Computed values

formula & method & work of separation [J/m²] & shortest distance across [Å] & interface dipole [eV] \\
\hline
C2/m NiPS3(001) on P63/mmc MoSe2(0001) & r²SCAN+rVV10 & 0.33 & 3.72 & -0.13 \\